Calculated properties

Within r2SCAN+rVV10, BaIn2As2 (space group P21/m) is found to have a valence-band separation Ev1 − Ev2 of 0.09 eV.
Within HSE06, Zn8O2(BO3)3(OH)3 (space group R32) is found to have a calculated energy band gap of 4.42 eV.
The (110) surface of Li2Ag4In3 (space group C2/m) was studied in r2SCAN, where its surface energy σ equals 0.66 J/m2.
Sc13Ni2 (space group P-1) was studied in r2SCAN, where its distance between the nearest scandium and nickel atoms equals 2.57 Å and its closest Sc–Sc contact distance equals 3.04 Å.
Within r2SCAN with HSE06 band edges, H on C's site in 4H-SiC (space group P63mc) (site 2a at 0 0 0.19) (remark: further charges may be stable) is found to have an E(3+/+) - E_VBM of 0.90 eV, an E_CBM - E(3+/+) of 2.24 eV, an E(+/0) - E_VBM of 2.03 eV, an E_CBM - E(+/0) of 1.11 eV, an E(0/−) - E_VBM of 2.74 eV and an E_CBM - E(0/−) of 0.40 eV.
K2Na3InO4 (space group Pnnm) was studied in r2SCAN, where its O 2p orbital occupancy per atom equals 5.2 and its barycentre of the filled part of the O 2p band referenced to the valence band edge Ev equals -0.73 eV.
C7H14Cl2O3 (space group Pmn21) was studied in r2SCAN+rVV10, where its Cl 3p orbital occupancy per atom equals 5.1 and its barycentre of the filled part of the Cl 3p band referenced to the valence band edge Ev equals -2.47 eV.
Cs(H2SeO3)(HSeO3) (space group P1) was studied in r2SCAN, where its distance between the nearest hydrogen and oxygen atoms equals 1.01 Å, its distance between the nearest selenium and oxygen atoms equals 1.65 Å and its distance between the nearest cesium and oxygen atoms equals 3.07 Å.
I41/a BaMoO4(112) on R-3c Ba3W2O9(11-23) was studied in r2SCAN+rVV10, where its work of interfacial separation equals 0.804 J/m2, its d_min (film–substrate) equals 2.15 Å and its interfacial dipole shift equals -0.0240 eV.
AsSe2 (space group C2) was studied in r2SCAN, where its ρ_calc equals 4.46 g/cm3, its signed distance to the hull of all other phases (positive above) equals 13 meV/atom and its cohesive energy per atom equals 2.75 eV atom⁻¹.
Within r2SCAN+U, KPuO3Cl (space group Cmcm) is found to have a net magnetization of 0.19 T.
HfZr2Ir2PdAl3 (space group Amm2) was studied in r2SCAN, where its density of states at the Fermi level equals 0.42 per eV per atom.
Within r2SCAN+rVV10, a film of Rb2HgO2(101) [I4/mmm] on gallium(III) selenide (010) [Cc], lattice match 2 is found to have a work of interfacial separation of 0.510 J/m2, a d_min (film–substrate) of 1.82 Å and an interfacial dipole shift of -1.88 eV.
Within WC, HfNiAgAl (space group F-43m) is found to have a DOS near EF (about ±0.2 eV) of 0.495 states/eV per atom and an average Fermi velocity of 3.136 10⁵ m/s.
Within r2SCAN, YBi3V4O16 (space group C222) is found to have a V 3d orbital occupancy per atom of 2.9, a barycentre of the filled part of the V 3d band referenced to the valence band edge Ev of -3.33 eV, an O 2p orbital occupancy per atom of 4.8 and a barycentre of the filled part of the O 2p band referenced to the valence band edge Ev of -2.37 eV.
Within HSE06, Nb2CuAl (space group I4/mmm) (remark: doubtful: it includes the strain energy of another functional's geometry) is found to have a heat of formation of -0.18 eV atom⁻¹.